Computed values

[r2SCAN meta-GGA] cubic lithium vanadium iron silicide (LiVFeSi) (F-43m, No. 216), 57Fe Mössbauer parameters: isomer shift against α-iron (Fe) = -0.17 mm/s, quadrupole splitting (Fe) = 0.00 mm/s
[r2SCAN meta-GGA] monoclinic intermetallic W5Mo7 (C2/m, No. 12) (remark: metallic, and in good metals electrons carry most of the heat): bulk over shear modulus = 2.09, longitudinal sound speed = 5.86 km/s, transverse sound speed = 3.17 km/s, mean sound speed = 3.53 km/s, Debye temperature = 420 K, minimum lattice thermal conductivity = 1.1 W/(m K)
[HSE06 hybrid DFT] Nb4InC2Se (P-6m2) (remark: doubtful: it includes the strain energy of another functional's geometry): energy of formation = -0.7 eV/atom
[r2SCAN meta-GGA] orthorhombic titanium vanadium boride (Ti2VB4) (Immm, No. 71): mean interband ε2 from 800 to 2500 nm = 34
[r2SCAN meta-GGA] cubic RaSrMgMoO6 (F-43m, No. 216), at the lattice parameters of BaSrMgMoO6: calculated band gap = 2.5 eV
[PET-OMAD-S+D3(BJ) (machine-learned potential)] Ca2CuO2I (R-3m): lowest optical phonon at the zone centre (negative if imaginary) = 69.60 cm⁻¹, mean lattice thermal conductivity at 300 K = 4.420 W/(m K), lattice thermal conductivity across the c axis at 300 K = 4.845 W/(m K), lattice thermal conductivity along the c axis at 300 K = 3.568 W/(m K), mean lattice thermal conductivity at 300 K with a single isotope of each element = 4.454 W/(m K)
[r2SCAN+rVV10] rhombohedral thallium tin bromide (Tl6SnBr8) (R-3, No. 148): nearest neighbours (Sn–Br) = 2.96 Å, nearest neighbours (Tl–Br) = 3.24 Å
[r2SCAN+rVV10] hexagonal Nb3Se4(10-10)/monoclinic TiO(201) stack: work of separation = 1.75 J/m², shortest distance across = 2.02 Å, contact potential = 0.731 eV
[r2SCAN+rVV10] monoclinic rubidium silver plutonium telluride (Rb2Ag2PuTe4) (C2/m, No. 12): electron mass (at 4° from a) = 2.1 m_e, electron mass (along b) = 6.1 m_e, electron mass (at 4° from the normal to the ab plane) = 14 m_e
[HSE06 + spin-orbit coupling] tetragonal magnesium hafnium nitride (MgHfN2) (I41/amd, No. 141): undoped Seebeck coefficient (a, 900 K) = -568 μV/K, undoped Seebeck coefficient (c, 900 K) = 366 μV/K
[r2SCAN+rVV10] monoclinic Ba3Te2F2 (C2/m, No. 12): volume = 31 Å³/atom
[r2SCAN meta-GGA] perovskite CaCoH3: volume = 9 Å³/atom
[PET-OMat-S (machine-learned potential)] rhombohedral Si3GeO8 (R-3, No. 148): mean lattice thermal conductivity at 300 K = 11.42 W/(m K), lattice thermal conductivity across the c axis at 300 K = 9.953 W/(m K), lattice thermal conductivity along the c axis at 300 K = 14.36 W/(m K), mean lattice thermal conductivity at 300 K with a single isotope of each element = 11.67 W/(m K)
[r2SCAN meta-GGA] monoclinic AlBO3 (aluminum orthoborate) (P21/c, No. 14): density = 3.69 g/cm³, cohesive energy = 6.58 eV/atom
[r2SCAN meta-GGA] trigonal CaZrTeO6 (P312, No. 149): hole mass (in the ab plane) = 7.4 m_e, hole mass (along c) = 8.0 m_e
[r2SCAN meta-GGA] orthorhombic intermetallic Hf2MnCo2 (Immm, No. 71): largest spin moment within a sphere = 3.30 μB
[the RPA on formation and cohesion (on r2SCAN's orbitals)] Y4Rh7Ge6 (I4/mmm): cohesive energy by the RPA = 5.59 eV per atom, formation energy by the RPA = -0.90 eV per atom
[r2SCAN meta-GGA] orthorhombic samarium cobalt silicide (SmCoSi2) (Cmcm, No. 63): elastic constant (C44) = 81.2 GPa, elastic constant (C55) = 50.9 GPa, elastic constant (C66) = 76.0 GPa
[r2SCAN+D3(BJ)] monoclinic SnH4 (tin tetrahydride) (C2/c, No. 15) (remark: doubtful: two programs disagree under rVV10): volume = 15 Å³/atom
[r2SCAN meta-GGA] monoclinic yttrium copper silicide (Y3Cu2Si4) (C2/m, No. 12): colour CIELAB (L*) = 74, colour CIELAB (a*) = -2, colour CIELAB (b*) = 7, colour CIELAB (C*) = 7
[DFT (PBEsol)] rock-salt CaO (Fm-3m): bulk modulus = 116 GPa; vs experiment: bulk modulus = 105.9 GPa (lime, adiabatic, ultrasonic)
[r2SCAN meta-GGA] rhombohedral intermetallic Sr2Rh2Zn15 (R-3m, No. 166): nearest neighbours (Zn–Zn) = 2.52 Å, nearest neighbours (Rh–Zn) = 2.72 Å, nearest neighbours (Sr–Rh) = 3.09 Å
[r2SCAN meta-GGA] crystalline Nb3Au on amorphous Al2O3 with 4.5 O/nm² between them (remark: a learned potential made the glass): work function of the parted electrode = 4.675 eV, unrelaxed work of separation = 2.373 J/m²
[r2SCAN+rVV10] orthorhombic barium antimonide (Ba3Sb4) (Fdd2, No. 43): shear modulus = 15.9 GPa, Young's modulus = 40.7 GPa, Poisson ratio = 0.28, density = 5.40 g/cm³, hydrostatic bulk modulus = 30.7 GPa, universal anisotropy index = 0.23